Computed values

According to DFT-r2SCAN, Bi₂Hf in Pnnm, No. 58 has a surface energy of the most stable facet and termination of 0.31 J/m² and a work function ϕ of the energetically favoured termination of the easiest-to-form crystal face of 4.23 eV.